{"formula": "tetragonal CeRuPN", "sg": "P4/nmm", "xc": "r²SCAN", "bulk modulus [GPa]": 112}
{"formula": "PtGeSe", "sg": "Pca21", "case": "Br on Se's site", "xc": "DD-RSH-CAM", "remark": "further charges may be stable", "transition level above valence band (+1/0) [eV]": 0.65, "transition level below conduction band (+1/0) [eV]": 0.00}
{"formula": "Sr2AgGa3Ge4", "sg": "P-4m2", "case": "neutral Ga vacancy (5-fold site), 30-atom cell", "xc": "HSE03", "density of states within about 0.4 eV of the Fermi level [states/eV per atom]": 0.306}
{"formula": "Sr2TiO3F2", "sg": "P4/nmm", "case": "Li on Sr's site, site 2c at 0.25 0.25 0.4, in the growth that favours it most", "xc": "r²SCAN with HSE06 band edges", "remark": "further charges may be stable", "formation energy with Fermi level in mid gap [eV]": -0.62}
{"formula": "BeAl2SiN4", "sg": "I-42m", "case": "holes", "xc": "HSE06 with spin–orbit coupling", "highest power factor over relaxation time (300 K) [×10¹⁰ W/(m K² s)]": 49, "highest power factor over relaxation time (600 K) [×10¹⁰ W/(m K² s)]": 100, "highest power factor over relaxation time (900 K) [×10¹⁰ W/(m K² s)]": 130}
{"formula": "C17H12ClNO", "sg": "P-1", "xc": "r²SCAN+rVV10", "elastic constant (C11) [GPa]": 26.6, "elastic constant (C12) [GPa]": 12.1, "elastic constant (C13) [GPa]": 5.2, "elastic constant (C22) [GPa]": 14.3, "elastic constant (C23) [GPa]": 9.0, "elastic constant (C33) [GPa]": 27.0}
{"formula": "monoclinic Sr2BiFeO6", "sg": "P2_1/c", "xc": "r²SCAN+U", "shear modulus [GPa]": 71.8, "Young's modulus [GPa]": 185, "Poisson ratio": 0.29, "density [g/cm³]": 6.72, "hydrostatic bulk modulus [GPa]": 146, "universal anisotropy index": 0.08}
{"formula": "Fm-3m MgO(100) on F-43m TiNiSn(100)", "xc": "r²SCAN+rVV10", "work of separation [J/m²]": 0.929, "shortest distance across [Å]": 1.94, "interface dipole [eV]": -1.11}
{"formula": "F-43m AlSb(110) on C2/c Ta2O5(100)", "xc": "r²SCAN+rVV10", "work of separation [J/m²]": 0.58, "shortest distance across [Å]": 1.81, "interface dipole [eV]": 0.22}
{"formula": "double perovskite Sr2DyNbO6", "case": "Li(Sr)", "xc": "r²SCAN with HSE06 band edges", "unpaired electrons (charge +1)": 0.00, "unpaired electrons (charge 0)": 1, "unpaired electrons (charge -1)": 0.00}
{"formula": "tetragonal MgHf2MnIr2Al2", "sg": "P-4m2", "xc": "r²SCAN", "states at Fermi level with spin-orbit coupling [per eV per atom]": 0.17, "cohesive energy with spin-orbit coupling [eV/atom]": 5.33}
{"formula": "cubic TiRuAl2", "sg": "F-43m", "case": "(001) in-plane biaxial strain of +2.4%", "xc": "PET-MAD-S 1.6 (machine-learned potential)", "volume [Å³/atom]": 14.6}
{"formula": "orthorhombic CaY2S4", "sg": "Pnma", "case": "La(Ca), under the most favorable growth conditions for the defect", "xc": "r²SCAN with HSE06 band edges", "remark": "further charges may be stable", "formation energy with Fermi level at valence band top (charge +1) [eV]": -2.39, "formation energy with Fermi level at valence band top (charge 0) [eV]": 0.04}
{"formula": "SnS/WSTe bilayer", "xc": "r²SCAN+rVV10 with HSE06 band edges", "remark": "this method failed a lab check: barrier for holes", "hole barrier from the lower sheet into the upper [eV]": 0.415}
{"formula": "rhombohedral Tb7FeI12", "sg": "R-3", "xc": "r²SCAN+rVV10 shifted to the HSE06 gap", "refractive index at long wavelengths": 2.79, "electronic permittivity": 7.80, "refractive index at 589 nm": 2.60, "birefringence at long wavelengths": 0.274, "birefringence at 589 nm": 0.283, "onset of direct absorption at 1 per μm [eV]": 0.59}
{"formula": "orthorhombic Ag4Zn3In", "sg": "Immm", "xc": "r²SCAN", "bulk modulus [GPa]": 90}
{"formula": "tetragonal Rb2SrSnO4", "sg": "I-4", "xc": "r²SCAN", "electrons per atom (filled shells, Rb 4p)": 6.0, "band centre from the valence band top (filled shells, Rb 4p) [eV]": -9.41, "electrons per atom (filled shells, Sn 5s)": 0.7, "band centre from the valence band top (filled shells, Sn 5s) [eV]": -4.69, "electrons per atom (filled shells, Sn 5p)": 1.0, "band centre from the valence band top (filled shells, Sn 5p) [eV]": -2.05}
{"formula": "Ti4MoWAl6", "sg": "C2/m", "case": "+1.6% uniaxial strain along [010]", "xc": "GGA-PBEsol", "lowest optical phonon at the zone centre (negative if imaginary) [cm⁻¹]": 122.5}
{"formula": "ε-In2S3", "case": "electron carriers", "xc": "r²SCAN with spin–orbit coupling", "Seebeck coefficient at 600 K (doping 1e+18 per cm³) [μV/K]": -300, "Seebeck coefficient at 600 K (doping 1e+19 per cm³) [μV/K]": -128}
{"formula": "orthorhombic CrB4", "sg": "Immm", "xc": "r²SCAN", "permittivity at 633 nm (ε1)": 14, "permittivity at 633 nm (ε2)": 17}
{"formula": "monoclinic Ba3In2Sb4", "sg": "C2/c", "xc": "HSE", "calculated band gap [eV]": 0.88}
{"formula": "orthorhombic Mg8Pt2Zn", "sg": "Immm", "xc": "r²SCAN", "mean Bader charge (Mg) [e]": 1.45, "mean Bader charge (Pt) [e]": -4.30, "mean Bader charge (Zn) [e]": -3.04}
{"formula": "orthorhombic Ta5Al2Sn", "sg": "Fmmm", "xc": "r²SCAN", "states at the Fermi level per eV per atom of its element (Ta 5d)": 0.87, "states at the Fermi level per eV per atom of its element (Al 3p)": 0.18, "states at the Fermi level per eV per atom of its element (Sn 5s)": 0.024, "states at the Fermi level per eV per atom of its element (Sn 5p)": 0.13}
{"formula": "tetragonal Nb4N5", "sg": "I4/m", "case": "C(N) (5-fold site), 1/20 substitution", "xc": "SevenNet-l3i5 (machine-learned potential)", "substitution energy [eV]": 1.57}
{"formula": "monoclinic AuSn4Te2Se", "sg": "P2/m", "xc": "r²SCAN+rVV10", "unscreened plasma energy of free electrons [eV]": 5.18, "least unscreened plasma energy over polarisations [eV]": 4.93, "lowest plasmon [eV]": 14.90, "plasmonic quality −ε1/ε2 at 633 nm": 0.34, "sunlight absorbed by an opaque piece [%]": 30, "daylight through a 10 nm film [%]": 15}
{"formula": "orthorhombic Rb2Zn5P4", "sg": "Cmcm", "xc": "HSE", "calculated band gap [eV]": 1.57}
{"formula": "orthorhombic Mo2InGaO8", "sg": "Imm2", "xc": "r²SCAN", "density of states within about 0.4 eV of the Fermi level [states/eV per atom]": 0.238, "spin polarisation near the Fermi level [%]": 79.33, "largest spin moment on one atom [μB]": 1.235, "energy of mixing from MoGaO4 and MoInO4 in the I41md structure [meV/atom]": 13.96}
{"formula": "tetragonal Ni4Pt5", "sg": "I4/mmm", "xc": "r²SCAN", "mean interband ε2 from 800 to 2500 nm": 48}
{"formula": "tetragonal Ag3BeF5", "sg": "I4/mcm", "xc": "r²SCAN shifted to the HSE06 gap", "refractive index at long wavelengths": 1.71, "electronic permittivity": 2.92, "refractive index at 589 nm": 1.74, "birefringence at long wavelengths": 0.028, "birefringence at 589 nm": 0.034, "onset of direct absorption at 1 per μm [eV]": 3.72}
{"formula": "Sr3B6O11F2", "sg": "P21", "xc": "r²SCAN", "largest longitudinal e [C/m²]": 0.24, "largest longitudinal d [pC/N]": 2.5, "largest shear d [pC/N]": 5.5, "size of hydrostatic d [pC/N]": 1.1, "largest longitudinal g [mV m/N]": 35.3, "largest thickness coupling k2 [%]": 0.6}
{"formula": "orthorhombic La2Co2NiPt", "sg": "Pmma", "case": "(1,1) superlattice", "xc": "r²SCAN", "density of states within about 0.4 eV of the Fermi level [states/eV per atom]": 0.794, "spin polarisation near the Fermi level [%]": -23.73, "largest spin moment on one atom [μB]": 1.425}
{"formula": "tetragonal TcCoGa", "sg": "I4mm", "xc": "r²SCAN", "net moment [μB/atom]": 0.43}